First-principles data

Formula & Space group & System & Theory & Result \\
\hline
MnUSbN & P4/nmm & element: N & PET-OMat, harmonic (on a structure that the potential relaxed and DFT didn't) & MLIP-predicted lowest ω$_{opt}$(Γ) (< 0 if imaginary) 75 cm-1; ω$_{max}$(Γ) (MLIP, no LO-TO splitting) 490 cm-1; lowest phonon frequency at cell-doubling wavevectors from a machine-learning potential (negative if imaginary) 37 cm-1; MLIP maximum phonon frequency 530 cm-1 \\
LuAcWO6 & P6322 & - & PET-MAD, harmonic (on a structure that the potential relaxed and DFT didn't) & MLIP-predicted lowest ω$_{opt}$(Γ) (< 0 if imaginary) 61 cm-1; ω$_{max}$(Γ) (MLIP, no LO-TO splitting) 771 cm-1; lowest phonon frequency at cell-doubling wavevectors from a machine-learning potential (negative if imaginary) 35 cm-1; imaginary soft-mode frequency from an ML potential (most negative value, 0 if none) 0 cm-1; MLIP maximum phonon frequency 775 cm-1; first moment of the normalised phonon DOS from a machine-learned potential 325 cm-1 \\
TlInS2 & I4/mcm & element: Tl & a learned potential, harmonic, on a structure that the potential relaxed and DFT didn't & MLIP-predicted lowest ω$_{opt}$(Γ) (< 0 if imaginary) 4 cm-1; ω$_{max}$(Γ) (MLIP, no LO-TO splitting) 345 cm-1; lowest phonon frequency at cell-doubling wavevectors from a machine-learning potential (negative if imaginary) -4 cm-1; MLIP maximum phonon frequency 345 cm-1 \\
In$_{2}$Pb$_{2}$Te$_{3}$ & R$\bar{3}$m & element: In & PET-OMAD, harmonic (on a structure that the potential relaxed and DFT didn't) & MLIP-predicted lowest ω$_{opt}$(Γ) (< 0 if imaginary) 46 cm-1; ω$_{max}$(Γ) (MLIP, no LO-TO splitting) 117 cm-1; lowest phonon frequency at cell-doubling wavevectors from a machine-learning potential (negative if imaginary) 24 cm-1; imaginary soft-mode frequency from an ML potential (most negative value, 0 if none) 0 cm-1; MLIP maximum phonon frequency 121 cm-1; first moment of the normalised phonon DOS from a machine-learned potential 71 cm-1 \\
nickel hydride & P4$_{2}$/mmc & element: H & PET-OMat, harmonic (on a structure that the potential relaxed and DFT didn't) & MLIP-predicted lowest ω$_{opt}$(Γ) (< 0 if imaginary) 102 cm-1; ω$_{max}$(Γ) (MLIP, no LO-TO splitting) 1527 cm-1; lowest phonon frequency at cell-doubling wavevectors from a machine-learning potential (negative if imaginary) 58 cm-1; imaginary soft-mode frequency from an ML potential (most negative value, 0 if none) 0 cm-1; MLIP maximum phonon frequency 1527 cm-1; first moment of the normalised phonon DOS from a machine-learned potential 669 cm-1 \\
Be$_{3}$Ir$_{2}$Ni & Cmcm & element: Ni & a learned potential, harmonic, on a structure that the potential relaxed and DFT didn't & MLIP-predicted lowest ω$_{opt}$(Γ) (< 0 if imaginary) 98 cm-1; ω$_{max}$(Γ) (MLIP, no LO-TO splitting) 541 cm-1; lowest phonon frequency at cell-doubling wavevectors from a machine-learning potential (negative if imaginary) 75 cm-1; imaginary soft-mode frequency from an ML potential (most negative value, 0 if none) 0 cm-1; MLIP maximum phonon frequency 551 cm-1; first moment of the normalised phonon DOS from a machine-learned potential 313 cm-1 \\
In$_{2}$PdLa & Cmcm & element: La & PET-MAD, harmonic (on a structure that the potential relaxed and DFT didn't) & MLIP-predicted lowest ω$_{opt}$(Γ) (< 0 if imaginary) 62 cm-1; ω$_{max}$(Γ) (MLIP, no LO-TO splitting) 147 cm-1; lowest phonon frequency at cell-doubling wavevectors from a machine-learning potential (negative if imaginary) 38 cm-1; imaginary soft-mode frequency from an ML potential (most negative value, 0 if none) 0 cm-1; MLIP maximum phonon frequency 161 cm-1; first moment of the normalised phonon DOS from a machine-learned potential 97 cm-1 \\
GaNi & P6/mmm & - & a learned potential, harmonic, on a structure that the potential relaxed and DFT didn't & MLIP-predicted lowest ω$_{opt}$(Γ) (< 0 if imaginary) 102 cm-1; ω$_{max}$(Γ) (MLIP, no LO-TO splitting) 333 cm-1; lowest phonon frequency at cell-doubling wavevectors from a machine-learning potential (negative if imaginary) 72 cm-1; imaginary soft-mode frequency from an ML potential (most negative value, 0 if none) 0 cm-1; MLIP maximum phonon frequency 357 cm-1; first moment of the normalised phonon DOS from a machine-learned potential 185 cm-1 \\
U$_{3}$K$_{2}$O$_{9}$ & P4mm & - & PET-OMat, harmonic (on a structure that the potential relaxed and DFT didn't) & MLIP-predicted lowest ω$_{opt}$(Γ) (< 0 if imaginary) 49 cm-1; ω$_{max}$(Γ) (MLIP, no LO-TO splitting) 482 cm-1; lowest phonon frequency at cell-doubling wavevectors from a machine-learning potential (negative if imaginary) -42 cm-1; imaginary soft-mode frequency from an ML potential (most negative value, 0 if none) -42 cm-1; MLIP maximum phonon frequency 756 cm-1 \\
InCsGeTe$_{4}$ & I222 & element: In & PET-MAD, harmonic (on a structure that the potential relaxed and DFT didn't) & MLIP-predicted lowest ω$_{opt}$(Γ) (< 0 if imaginary) 20 cm-1; ω$_{max}$(Γ) (MLIP, no LO-TO splitting) 233 cm-1; lowest phonon frequency at cell-doubling wavevectors from a machine-learning potential (negative if imaginary) 12 cm-1; imaginary soft-mode frequency from an ML potential (most negative value, 0 if none) 0 cm-1; MLIP maximum phonon frequency 238 cm-1; first moment of the normalised phonon DOS from a machine-learned potential 101 cm-1 \\
RuScH$_{3}$ & Pm$\bar{3}$m & element: H & a learned potential, harmonic, on a structure that the potential relaxed and DFT didn't & MLIP-predicted lowest ω$_{opt}$(Γ) (< 0 if imaginary) 133 cm-1; ω$_{max}$(Γ) (MLIP, no LO-TO splitting) 1624 cm-1; lowest phonon frequency at cell-doubling wavevectors from a machine-learning potential (negative if imaginary) -342 cm-1; imaginary soft-mode frequency from an ML potential (most negative value, 0 if none) -342 cm-1; MLIP maximum phonon frequency 1903 cm-1 \\
CoSrGe$_{2}$O$_{6}$ & R3 & - & PET-OMat, harmonic, on a structure that the potential relaxed and DFT didn't & MLIP-predicted lowest ω$_{opt}$(Γ) (< 0 if imaginary) 98 cm-1; ω$_{max}$(Γ) (MLIP, no LO-TO splitting) 608 cm-1; lowest phonon frequency at cell-doubling wavevectors from a machine-learning potential (negative if imaginary) 50 cm-1; imaginary soft-mode frequency from an ML potential (most negative value, 0 if none) 0 cm-1; MLIP maximum phonon frequency 639 cm-1; first moment of the normalised phonon DOS from a machine-learned potential 348 cm-1 \\
ReGdH$_{7}$ & R3m & element: H & a learned potential, harmonic, on a structure that the potential relaxed and DFT didn't & MLIP-predicted lowest ω$_{opt}$(Γ) (< 0 if imaginary) -434 cm-1; ω$_{max}$(Γ) (MLIP, no LO-TO splitting) 2126 cm-1; lowest phonon frequency at cell-doubling wavevectors from a machine-learning potential (negative if imaginary) -674 cm-1; imaginary soft-mode frequency from an ML potential (most negative value, 0 if none) -674 cm-1; MLIP maximum phonon frequency 2126 cm-1 \\
KBSe$_{2}$ & C2/c & element: K & a learned potential, harmonic, on a structure that the potential relaxed and DFT didn't & MLIP-predicted lowest ω$_{opt}$(Γ) (< 0 if imaginary) 9 cm-1; ω$_{max}$(Γ) (MLIP, no LO-TO splitting) 727 cm-1; lowest phonon frequency at cell-doubling wavevectors from a machine-learning potential (negative if imaginary) 27 cm-1; imaginary soft-mode frequency from an ML potential (most negative value, 0 if none) 0 cm-1; MLIP maximum phonon frequency 735 cm-1; first moment of the normalised phonon DOS from a machine-learned potential 239 cm-1 \\
KNbBr6 & R-3 & element: K & a learned potential, harmonic, on a structure that the potential relaxed and DFT didn't & MLIP-predicted lowest ω$_{opt}$(Γ) (< 0 if imaginary) 39 cm-1; ω$_{max}$(Γ) (MLIP, no LO-TO splitting) 239 cm-1; lowest phonon frequency at cell-doubling wavevectors from a machine-learning potential (negative if imaginary) -15 cm-1; imaginary soft-mode frequency from an ML potential (most negative value, 0 if none) -15 cm-1; MLIP maximum phonon frequency 289 cm-1 \\